YAlO₃ (R3̄c, #167) by DFT (r2SCAN) => electron Fröhlich coupling constant α 3.73, Eb of the large electron polaron 257.4 meV, electron large-polaron effective mass 2.833 m_0, electronic dielectric constant used for the polaron calculation 3.95